DFT results

Formula & System & Functional & Calculated VBM–CBM gap [eV] & expt. \\
\hline
ZB indium phosphide & uniaxially strained by +1% along [111] & GW (G0W0@PBE) & 1.13 & unstrained InP (zincblende, F-43m): band gap 1.34 eV (300 K, direct) \\